r2SCAN+rVV10 predicts that Ba₂La₆O₁₁ [R3̄m] has a volume of the conventional unit cell (hexagonal axes) of 984.4 Å³, a number of formula units Z of 3 and a volume per atom of 17.27 Å³.

PBE predicts that Na₂MgMn₃O₈ [R3̄m] has a volume of the unit cell (hexagonal axes, Z = 3) of 468.3 Å³ and a volume per atom of 11.15 Å³.

r2SCAN gives Cd₃Pt₄Zn [I4/mmm] a cell volume V of 261.2 Å³ and a number of formula units Z of 2.

EAM (force field) gives fcc Zr a cell volume of 93.86 Å³, a number of atoms in the cell of 4 and a volume per atom of 23.46 Å³.

r2SCAN+U predicts that CuFeRu₂O₆ [C2/m] has a cell volume V (Z = 2) of 224.4 Å³.

PET-OMat-S (machine-learned potential) predicts that ordered MgS₀.₈Te₀.₂ [I4̄m2] has a volume of the unit cell of 501.8 Å³, a number of atoms in the cell of 20 and a volume per atom of 25.09 Å³.

r2SCAN+U predicts that Ba₂V₃O₉ [P2₁] has a volume of the unit cell (Z = 2) of 418.3 Å³.

PBE gives WO₂ [P2₁/c] a unit-cell volume of 122.3 Å³, a number of formula units Z of 4 and a volume per atom of 10.19 Å³.

PBEsol gives In₆P₃AsSb₂ [P3m1] a unit cell volume of 345.3 Å³ and a number of formula units Z of 1.

r2SCAN predicts that Zn₁₂As₇Te₂ [C2/m] has a unit cell volume (42 atoms) of 926.5 Å³.

PBEsol gives CGe3 [P-4m2] a volume of the conventional unit cell (4 atoms) of 67.40 Å³ and a volume per atom of 16.85 Å³.

r2SCAN+U predicts that Mn2TiO6 [P1] has a unit cell volume of 275.1 Å³, a number of atoms in the cell of 27 and a volume per atom of 10.19 Å³.

r2SCAN+rVV10 predicts that Th₂Se₃ [R3̄m] has a volume of the unit cell (hexagonal axes) of 449.4 Å³, a number of formula units Z of 3 and a volume per atom of 29.96 Å³.

HSE06 predicts that Al3GaN2As2 [Cmm2] has a unit cell volume of 253.2 Å³, a number of formula units Z of 2 and a volume per atom of 15.83 Å³.

PBEsol gives ZnGeSe₃ [R3̄] (remark: doubtful: it relaxed to a cell whose proportions differ from the given one's by over 8%) a unit cell volume (hexagonal axes, Z = 6) of 666.5 Å³.

r2SCAN predicts that Rh2VO6 [P42/mnm] has a unit cell volume of 182.9 Å³ and a number of formula units Z of 2.

PBEsol predicts that FeIr₇ [Fm3̄m] (remark: not the ground state) has a unit cell volume of 441.4 Å³ and a number of atoms in the cell of 32.

SevenNet-0 (machine-learned potential) predicts that Ba₂SiS₄ [Ama2] has a volume of the conventional unit cell of 813.9 Å³, a number of formula units Z of 4 and a volume per atom of 29.07 Å³.

GAM gives SrAg₃Ga [I4mm] a unit-cell volume (10 atoms) of 256.1 Å³.

HSE06 predicts that β-NaFeO₂ has a unit cell volume (16 atoms) of 218.1 Å³.

HSEsol gives ScRhNiZn [F4̄3m] a unit cell volume (16 atoms) of 220.4 Å³ and a volume per atom of 13.78 Å³.

PBE predicts that CaLa₃CuBi₄ [R3m] has a unit cell volume (hexagonal axes, 27 atoms) of 900.2 Å³.

r2SCAN predicts that Cs₂(N₃)Cl [P4/mmm] has a unit-cell volume (6 atoms) of 162.9 Å³ and a volume per atom of 27.15 Å³.

r2SCAN gives InAl7As5Bi3 [R3m] a volume of the conventional unit cell (hexagonal axes, Z = 3) of 1287 Å³ and a volume per atom of 26.82 Å³.